Calculated properties

r²SCAN gives CrNiP₂ (chromium nickel phosphide) (P2₁/m, No. 11) a net magnetic moment of 0.00 μB/formula unit. r²SCAN predicts that KGaTi3O8 (P2/m) has a magnetic moment per formula unit of 0.00 μB. r²SCAN predicts that Hf₄NbN₅ (hafnium niobium nitride) (I4/m, No. 87) has a total spin moment of 0.00 μB per formula unit. r2SCAN+rVV10 gives MnSb₂Se₄ (C2/m, No. 12) a total spin moment of 0.00 μB/formula unit. optPBE-vdW predicts that CoFeLaAsN (Cmc2₁, No. 36) (remark: another spin order may be lower) has a net magnetic moment of 0.74 μB/formula unit. HSE06 gives Er7IrI12 (R-3) (remark: 4f moments left out) a net magnetic moment of 0.00 μB per formula unit. LDA predicts that Rh₂PtNi intermetallic (P3m1, No. 156) (remark: another spin order may be lower) has a magnetic moment of 0.68 μB per formula unit. HISS predicts that Ca₂V₃O₈ (calcium vanadium oxide) (C2/m, No. 12) has a total magnetic moment per formula unit of 3.00 μB. PBEsol gives Y₂Ir₃Si₅ (yttrium iridium silicide) (Ibam, No. 72) a magnetic moment of 0.00 μB/formula unit. PBEsol+SOC predicts that CoAu₇Si₂ (cobalt gold silicide) (I4/mmm, No. 139) (remark: another spin order may be lower) has a net moment per formula unit of 1.92 μB. r²SCAN predicts that cubic sodium tungstate has a magnetic moment of 0.00 μB per formula unit. r2SCAN+rVV10 gives Pt₁₁Bi₁₆I₆ (platinum bismuth iodide) (P42₁2, No. 90) a total spin moment per formula unit of 0.00 μB. vdW-DF-cx predicts that Mn3FeNi2 (P4/mmm) (remark: doubtful: the cells may be in different spin or electronic states, so their differences needn't come from the stated change; another spin order may be lower) has a net moment of 14.52 μB/formula unit. r²SCAN predicts that V₃Rh₄Pt intermetallic (Pmma, No. 51) has a net moment of 0.00 μB/formula unit. r²SCAN predicts that MgSc₂SnN₄ (magnesium scandium tin nitride) (I4/mmm, No. 139) has a total spin moment of 0.00 μB per formula unit. r2SCAN+rVV10 predicts that Tl3Cu8S8 (I4/mmm) has a magnetic moment per formula unit of 0.00 μB. r²SCAN gives Ho2ZnTiO6 (P21/m) (remark: 4f moments left out) a total moment μ_tot of 0.00 μB per formula unit. r²SCAN gives Li₉W₁₁N₂₀ (lithium tungsten nitride) (C2/m, No. 12) a net magnetic moment of 0.00 μB/formula unit. HSE06 predicts that Rh₂Cu₃ intermetallic (R3̄m, No. 166) (remark: other calculations of this phase find no net moment) has a total magnetic moment of 2.26 μB per formula unit. r²SCAN predicts that Y₃Ga₃Al intermetallic (Cmcm, No. 63) has a total spin moment of 0.00 μB/formula unit. r²SCAN gives Lu₂Ba₃O₅I₂ (I4/mmm, No. 139) a total magnetic moment of 0.00 μB/formula unit. r2SCAN+rVV10 gives CaNb₂O₄ (calcium niobium oxide) (Pbcm, No. 57) a magnetic moment per formula unit of 0.00 μB. r2SCAN+U gives TiCrSbO₆ (P4₂nm, No. 102) a net moment of 0.00 μB/formula unit. r2SCAN+D4 predicts that Hg7Br4 (P2/m) has a total magnetic moment per formula unit of 0.00 μB.